DFT results

NiCrTiS4 (Cm, No. 8), double counting: fixed, bands: pbesol, kelvin: 600 by PBEsol+DMFT at 600 K with a fixed double counting -> smaller of the magnetic-ion shares of the valence and conduction band edge states in DMFT, taken as 0 when no gap exists or a wide band sets it 0.00 %
TiCo3 (I4/mmm), double counting: fixed, bands: r2scan, kelvin: 600 by r²SCAN+DMFT at 600 K with a fixed double counting -> smaller of the magnetic-ion shares of the valence and conduction band edge states in DMFT, taken as 0 when no gap exists or a wide band sets it 0.00 %
Fe7CoAlSn (R3m), double counting: fixed, bands: r2scan, kelvin: 600 by r²SCAN+DMFT at 600 K with a fixed double counting -> smaller of the magnetic-ion shares of the valence and conduction band edge states in DMFT, taken as 0 when no gap exists or a wide band sets it 0.00 %, site-averaged persistent magnetic moment μ_Fe in DMFT 1.70 μB
V3MnNi8 (Fmmm), double counting: fixed, bands: r2scan, kelvin: 600 by r²SCAN+DMFT at 600 K with a fixed double counting -> smaller of the magnetic-ion shares of the valence and conduction band edge states in DMFT, taken as 0 when no gap exists or a wide band sets it 0.00 %
ScTi5N6 (C2/m, No. 12) by PBEsol+DMFT at 600 K -> smaller of the magnetic-ion shares of the valence and conduction band edge states in DMFT, taken as 0 when no gap exists or a wide band sets it 0.00 %
Fe6CoGe (R-3m, No. 166) by PBEsol+DMFT at 600 K with a fixed double counting -> smaller of the magnetic-ion shares of the valence and conduction band edge states in DMFT, taken as 0 when no gap exists or a wide band sets it 0.00 %, site-averaged persistent magnetic moment μ_Fe in DMFT 1.80 μB
penroseite (NiSe2), double counting: fixed, bands: pbesol, kelvin: 600 by PBEsol+DMFT at 600 K with a fixed double counting -> smaller of the magnetic-ion shares of the valence and conduction band edge states in DMFT, taken as 0 when no gap exists or a wide band sets it 0.00 %
Co2RhZn2 (I4/mmm, No. 139), double counting: fixed, bands: r2scan, kelvin: 600 by r²SCAN+DMFT at 600 K with a fixed double counting -> smaller of the magnetic-ion shares of the valence and conduction band edge states in DMFT, taken as 0 when no gap exists or a wide band sets it 0.00 %
CoNi2Cu (P4/mmm, No. 123), double counting: fixed, kelvin: 600 by PBEsol+DMFT at 600 K with a fixed double counting -> smaller of the magnetic-ion shares of the valence and conduction band edge states in DMFT, taken as 0 when no gap exists or a wide band sets it 0.00 %, site-averaged persistent magnetic moment μ_Co in DMFT 1.50 μB
Ba7Mo4Tc4O24 (P-43m, No. 215), double counting: following, bands: r2scan, kelvin: 600 by r²SCAN+DMFT at 600 K -> smaller of the magnetic-ion shares of the valence and conduction band edge states in DMFT, taken as 0 when no gap exists or a wide band sets it 0.00 %
La4Co5Ru (C2/m, No. 12), double counting: fixed, bands: r2scan, kelvin: 600 by r²SCAN+DMFT at 600 K with a fixed double counting -> smaller of the magnetic-ion shares of the valence and conduction band edge states in DMFT, taken as 0 when no gap exists or a wide band sets it 0.00 %
Ti3CO2 (Fddd, No. 70) by PBEsol+DMFT at 600 K -> smaller of the magnetic-ion shares of the valence and conduction band edge states in DMFT, taken as 0 when no gap exists or a wide band sets it 0.00 %
Fe5Co4Sn (R-3m, No. 166), double counting: fixed, bands: pbesol, kelvin: 600 by PBEsol+DMFT at 600 K with a fixed double counting -> smaller of the magnetic-ion shares of the valence and conduction band edge states in DMFT, taken as 0 when no gap exists or a wide band sets it 0.00 %, site-averaged persistent magnetic moment μ_Fe in DMFT 2.33 μB
Ti3Zn3C (Fd-3m) by r²SCAN+DMFT at 600 K with a fixed double counting -> smaller of the magnetic-ion shares of the valence and conduction band edge states in DMFT, taken as 0 when no gap exists or a wide band sets it 0.00 %
Mg2Co5GeB2 (P4/mbm) by r²SCAN+DMFT at 600 K with a fixed double counting -> smaller of the magnetic-ion shares of the valence and conduction band edge states in DMFT, taken as 0 when no gap exists or a wide band sets it 0.00 %
FeAl3C3 (R3m, No. 160), double counting: fixed, bands: r2scan, kelvin: 600 by r²SCAN+DMFT at 600 K with a fixed double counting -> smaller of the magnetic-ion shares of the valence and conduction band edge states in DMFT, taken as 0 when no gap exists or a wide band sets it 0.00 %
Lu2Co3Al (R-3m, No. 166) by PBEsol+DMFT at 600 K with a fixed double counting -> smaller of the magnetic-ion shares of the valence and conduction band edge states in DMFT, taken as 0 when no gap exists or a wide band sets it 0.00 %
Co6Ag3C (Fmmm, No. 69), double counting: fixed, bands: r2scan, kelvin: 600 by r²SCAN+DMFT at 600 K with a fixed double counting -> smaller of the magnetic-ion shares of the valence and conduction band edge states in DMFT, taken as 0 when no gap exists or a wide band sets it 0.00 %, site-averaged persistent magnetic moment μ_Co in DMFT 0.87 μB
Dy2V2O7 (Fd-3m, No. 227) by PBEsol+DMFT at 600 K (remark: 4f levels left out) -> smaller of the magnetic-ion shares of the valence and conduction band edge states in DMFT, taken as 0 when no gap exists or a wide band sets it 84 %
Co4Ni4Pd (I4/mmm) by r²SCAN+DMFT at 600 K with a fixed double counting -> smaller of the magnetic-ion shares of the valence and conduction band edge states in DMFT, taken as 0 when no gap exists or a wide band sets it 0.00 %
ZrNb2C2 (R-3m, No. 166), double counting: fixed, bands: pbesol, kelvin: 600 by PBEsol+DMFT at 600 K with a fixed double counting -> smaller of the magnetic-ion shares of the valence and conduction band edge states in DMFT, taken as 0 when no gap exists or a wide band sets it 0.00 %
Fe5Pt2 (R-3m, No. 166), double counting: fixed, bands: r2scan, kelvin: 600 by r²SCAN+DMFT at 600 K with a fixed double counting -> smaller of the magnetic-ion shares of the valence and conduction band edge states in DMFT, taken as 0 when no gap exists or a wide band sets it 0.00 %, site-averaged persistent magnetic moment μ_Fe in DMFT 2.38 μB
CrRuSi2 (P21, No. 4), double counting: fixed, bands: pbesol, kelvin: 600 by PBEsol+DMFT at 600 K with a fixed double counting -> smaller of the magnetic-ion shares of the valence and conduction band edge states in DMFT, taken as 0 when no gap exists or a wide band sets it 0.00 %
A15 Nb3Te by r²SCAN+DMFT at 600 K with a fixed double counting -> smaller of the magnetic-ion shares of the valence and conduction band edge states in DMFT, taken as 0 when no gap exists or a wide band sets it 0.00 %